## Pt4NbW3 [I4/mmm]
GGA-PBEsol results
conventional cell volume (16 atoms): 244.0 Å³

## ordered SrIrGe0.5Si0.5 [P4mm]
DFT-LDA results
remark: doubtful: it relaxed to a cell whose proportions differ from the given one's by over 8%
conventional cell volume: 133.4 Å³
number of atoms in the cell: 6

## copper antimony ditelluride [R-3m]
PET-OMat-S (machine-learned potential) results
conventional cell volume (hexagonal axes): 311.4 Å³
number of atoms in the cell: 12

## YScN2 [P3m1]
GGA-PBEsol results
conventional cell volume (12 atoms): 152.7 Å³